First-principles data

K2Mn(OH)6 [R-3] by r²SCAN+U => volume of the conventional unit cell (hexagonal axes, Z = 3) 432.9 Å³
Y4N2SF2 [R-3m] by r2SCAN meta-GGA => volume of the conventional unit cell (hexagonal axes) 420.9 Å³, number of atoms in the cell 27, volume per atom 15.59 Å³
NaCl-type gadolinium nitride by GGA-PBE => volume of the conventional unit cell (Z = 4) 123.8 Å³, volume per atom 15.48 Å³
Na2Ni3O4 [Immm] by r2SCAN meta-GGA => volume of the conventional unit cell (18 atoms) 182.7 Å³, volume per atom 10.15 Å³
Ca5CAs2 [P21/c] by r²SCAN+rVV10 => volume of the conventional unit cell (Z = 4) 793.0 Å³
Be2ZnCdSe4 [Pc] by MACE-MPA-0 (machine-learned potential) => volume of the conventional unit cell 347.4 Å³, number of formula units Z 2
Ba2Au [Fm-3m] by GGA-PBEsol => volume of the conventional unit cell (12 atoms) 472.7 Å³
CSi3 [P-3m1] by GFN1-xTB (tight binding) => volume of the conventional unit cell (Z = 2) 130.3 Å³, volume per atom 16.29 Å³
RuAl2 [P63/mmc] by HSE06+D3 => volume of the conventional unit cell 91.74 Å³, number of formula units Z 2, volume per atom 15.29 Å³
Sn3WS6Se2 [P3m1] by r²SCAN+rVV10 => volume of the conventional unit cell (Z = 1) 272.2 Å³, volume per atom 22.69 Å³
chalcopyrite zinc germanium arsenide by PBEsol+D3 => volume of the conventional unit cell (Z = 4) 349.9 Å³
Mg4Au4GaHg3 [P-43m] by HSE06 hybrid DFT => volume of the conventional unit cell (Z = 1) 266.0 Å³
RhAu3Cu4 [I4/mmm] by r2SCAN meta-GGA => volume of the conventional unit cell 224.3 Å³, number of formula units Z 2
PbGe [F-43m] by GGA-PBEsol => volume of the conventional unit cell (8 atoms) 262.7 Å³
ordered In0.5Al0.25Ga0.25Sb0.5As0.5 [Fmm2] by MACE-MPA-0 (machine-learned potential) => volume of the conventional unit cell 948.2 Å³, number of atoms in the cell 32, volume per atom 29.63 Å³
BaCrO4 [I41/amd] by r2SCAN meta-GGA => volume of the conventional unit cell 426.2 Å³, number of formula units Z 4, volume per atom 17.76 Å³
SnSi2O6 [C222] by GGA-PBEsol => volume of the conventional unit cell (18 atoms) 289.0 Å³, volume per atom 16.06 Å³
Y4ZrRuRhN [C2] by r2SCAN meta-GGA => volume of the conventional unit cell 684.5 Å³, number of formula units Z 4
wurtzite CdSe [P63mc] by GAM => volume of the conventional unit cell 126.1 Å³, number of atoms in the cell 4
Li2USe3 [C2/m] by SevenNet-0 (machine-learned potential) => volume of the conventional unit cell (24 atoms) 546.4 Å³
WCu [P4/nmm] by r2SCAN meta-GGA => volume of the conventional unit cell 56.32 Å³, number of atoms in the cell 4
Mo4W5 [P-3m1] by AM05 => volume of the conventional unit cell (Z = 1) 139.2 Å³
LiVPtZn [F-43m] by HSE12s => volume of the conventional unit cell (16 atoms) 212.2 Å³
Li3Tl [Fm-3m] by r2SCAN meta-GGA => volume of the conventional unit cell 292.9 Å³, number of formula units Z 4